Calculated properties

When RbTlAgCl3 (P21/m) is calculated with r²SCAN with spin–orbit coupling, the VB spin splitting is 0.00 meV, the coefficient α of the SOC-induced valence-band spin splitting is 0.00 eV Å, the energy separation of the spin-split conduction bands is 0.00 meV and the k-linear conduction-band spin-splitting coefficient is 0.00 eV Å. When Ba11Nb6S28 (P1) is calculated with r²SCAN with spin–orbit coupling, the VB spin splitting is 0.00 meV, the energy separation of the spin-split conduction bands is 0.00 meV and the k-linear conduction-band spin-splitting coefficient is 0.07 eV Å. When CsYP2Se7 (C2) is calculated with r²SCAN with spin–orbit coupling, the VB spin splitting is 11 meV, the coefficient α of the SOC-induced valence-band spin splitting is 0.18 eV Å, the energy separation of the spin-split conduction bands is 14 meV and the k-linear conduction-band spin-splitting coefficient is 0.32 eV Å. When LiPtRhO4 (Imma) is calculated with r²SCAN with spin–orbit coupling, the VB spin splitting is 0.00 meV, the coefficient α of the SOC-induced valence-band spin splitting is 0.00 eV Å, the energy separation of the spin-split conduction bands is 0.00 meV and the k-linear conduction-band spin-splitting coefficient is 0.00 eV Å. When CsPaUO6 (Imma) is calculated with r²SCAN with spin–orbit coupling, the VB spin splitting is 0.00 meV, the coefficient α of the SOC-induced valence-band spin splitting is 0.00 eV Å, the energy separation of the spin-split conduction bands is 0.00 meV and the k-linear conduction-band spin-splitting coefficient is 0.00 eV Å. We ran r²SCAN with spin–orbit coupling on CH9Cl2N5 (P21/c) and found that its VB spin splitting is 0.00 meV, its coefficient α of the SOC-induced valence-band spin splitting is 0.00 eV Å, its energy separation of the spin-split conduction bands is 0.00 meV and its k-linear conduction-band spin-splitting coefficient is 0.00 eV Å. When C10H11N3OS (P-1) is calculated with r²SCAN with spin–orbit coupling, the VB spin splitting is 0.00 meV, the coefficient α of the SOC-induced valence-band spin splitting is 0.00 eV Å, the energy separation of the spin-split conduction bands is 0.00 meV and the k-linear conduction-band spin-splitting coefficient is 0.00 eV Å. When C16H26Cl2N4O4Pt (P-1) is calculated with r²SCAN with spin–orbit coupling, the VB spin splitting is 0.00 meV, the coefficient α of the SOC-induced valence-band spin splitting is 0.00 eV Å, the energy separation of the spin-split conduction bands is 0.00 meV and the k-linear conduction-band spin-splitting coefficient is 0.00 eV Å. We ran r²SCAN with spin–orbit coupling on HgThCl6 (R-3) and found that its VB spin splitting is 0.00 meV, its coefficient α of the SOC-induced valence-band spin splitting is 0.00 eV Å, its energy separation of the spin-split conduction bands is 0.00 meV and its k-linear conduction-band spin-splitting coefficient is 0.00 eV Å. When Ca(N3)2 (Fddd) is calculated with r²SCAN with spin–orbit coupling, the VB spin splitting is 0.00 meV, the coefficient α of the SOC-induced valence-band spin splitting is 0.00 eV Å, the energy separation of the spin-split conduction bands is 0.00 meV and the k-linear conduction-band spin-splitting coefficient is 0.00 eV Å. When Ca2BN2Br (R-3m) is calculated with r²SCAN with spin–orbit coupling, the VB spin splitting is 0.00 meV, the coefficient α of the SOC-induced valence-band spin splitting is 0.00 eV Å, the energy separation of the spin-split conduction bands is 0.00 meV and the k-linear conduction-band spin-splitting coefficient is 0.00 eV Å. We ran r²SCAN with spin–orbit coupling on La7CoCl12 (R-3) and found that its VB spin splitting is 0.00 meV, its coefficient α of the SOC-induced valence-band spin splitting is 0.00 eV Å, its energy separation of the spin-split conduction bands is 0.00 meV and its k-linear conduction-band spin-splitting coefficient is 0.00 eV Å. When RbAuSe (Cmcm) is calculated with r²SCAN with spin–orbit coupling, the VB spin splitting is 0.00 meV, the coefficient α of the SOC-induced valence-band spin splitting is 0.00 eV Å, the energy separation of the spin-split conduction bands is 0.00 meV and the k-linear conduction-band spin-splitting coefficient is 0.00 eV Å. When K2TiO2Se (C2/c) is calculated with r²SCAN with spin–orbit coupling, the VB spin splitting is 0.00 meV, the coefficient α of the SOC-induced valence-band spin splitting is 0.00 eV Å, the energy separation of the spin-split conduction bands is 0.00 meV and the k-linear conduction-band spin-splitting coefficient is 0.00 eV Å. When C12H14ClNO2S (P-1) is calculated with r²SCAN with spin–orbit coupling, the VB spin splitting is 0.00 meV, the coefficient α of the SOC-induced valence-band spin splitting is 0.00 eV Å, the energy separation of the spin-split conduction bands is 0.00 meV and the k-linear conduction-band spin-splitting coefficient is 0.00 eV Å. We ran r²SCAN with spin–orbit coupling on C14H16O (P-1) and found that its VB spin splitting is 0.00 meV, its coefficient α of the SOC-induced valence-band spin splitting is 0.00 eV Å, its energy separation of the spin-split conduction bands is 0.00 meV and its k-linear conduction-band spin-splitting coefficient is 0.00 eV Å.